{"formula": "Nb8Ru", "sg": "No. 139", "case": "(101) facet, terminated by 3 Nb, with Nb2Ru beneath", "xc": "r²SCAN", "electron work function [eV]": 3.62}
{"formula": "Li2IrIn8", "sg": "No. 123", "case": "(101) facet", "xc": "r²SCAN", "electron work function [eV]": 3.95}
{"formula": "infinite-layer SrCuO2", "sg": "P4/mmm", "case": "(001) surface, ending in half a plane of CuO2 over Sr", "xc": "r²SCAN", "electron work function [eV]": 5.87}
{"formula": "GdCo2Si2", "sg": "No. 139", "case": "(001) facet, terminated by a half-occupied layer of Gd, with Si beneath", "xc": "r²SCAN", "electron work function [eV]": 2.69}
{"formula": "Pt2V8O15", "sg": "No. 15", "case": "(10-2) facet", "xc": "r²SCAN", "electron work function [eV]": 4.21}
{"formula": "YTaN2", "sg": "Pnma", "case": "(102) surface", "xc": "r²SCAN", "electron work function [eV]": 2.50}
{"formula": "NiPd3S", "sg": "No. 167", "case": "(11-23) facet, treated as non-magnetic", "xc": "r²SCAN", "electron work function [eV]": 5.07}
{"formula": "TlTe3", "sg": "Im-3m", "case": "(110) surface", "xc": "r2SCAN+rVV10", "electron work function [eV]": 4.37}
{"formula": "C15 NbCr2", "case": "(100) facet, terminated by a half-occupied layer of Cr, with Nb beneath", "xc": "r²SCAN", "electron work function [eV]": 4.19}
{"formula": "CaRhBi", "sg": "Pnma", "case": "(201) surface", "xc": "r2SCAN+rVV10", "electron work function [eV]": 3.42}
{"formula": "Y3Ge8", "sg": "Immm", "case": "(017) surface", "xc": "r²SCAN", "electron work function [eV]": 3.92}
{"formula": "ZrSnS2Te2", "sg": "Pm", "case": "sheet, 1 layer", "xc": "rVV10", "remark": "doubtful", "electron work function [eV]": 5.62}
{"formula": "Ir3Zn", "sg": "No. 44", "case": "(100) facet, film 6.8 angstroms in thickness", "xc": "r²SCAN", "electron work function [eV]": 4.75}
{"formula": "MgMnRh4Ga2", "sg": "No. 123", "case": "(001) facet, terminated by 2 Rh, with MnGa beneath", "xc": "r²SCAN", "electron work function [eV]": 4.16}
{"formula": "Heusler Co2TiSn", "sg": "Fm-3m", "case": "(100) surface, ending in 2 Co over TiSn", "xc": "r²SCAN", "electron work function [eV]": 4.07}
{"formula": "Hf3ZrN2", "sg": "No. 12", "case": "(20-1) facet", "xc": "r²SCAN", "electron work function [eV]": 3.45}